DFT results

We ran BEEF-vdW on Ag4CuNCl2 (Immm) and found that its cell volume V (Z = 2) is 343.1 Å³.

We ran r²SCAN on ZrV5P3 (P21/m) and found that its cell volume V (Z = 2) is 244.6 Å³.

We ran r²SCAN+rVV10 on CsHBrCl (Ima2) and found that its volume of the unit cell is 501.8 Å³ and its number of formula units Z is 4.

We ran r²SCAN+U on Mn2VF6 (P42/mnm) and found that its unit cell volume (Z = 2) is 233.6 Å³ and its volume per atom is 12.98 Å³.

When AgCo4Ni3 (P3m1) is calculated with GGA-PBEsol, the unit-cell volume is 90.00 Å³ and the number of formula units Z is 1.

We ran PET-MAD-S 1.6 (machine-learned potential) on BaGe (barium monogermanide) (Cmcm) and found that its volume of the unit cell is 264.7 Å³ and its number of formula units Z is 4.

When Pt2Zn2Ga (P-3m1) is calculated with r²SCAN, the volume of the conventional unit cell is 80.80 Å³ and the number of formula units Z is 1.

We ran GGA-PBEsol on GaAl3O6 (R-3) and found that its cell volume (hexagonal axes) is 280.1 Å³ and its number of formula units Z is 3.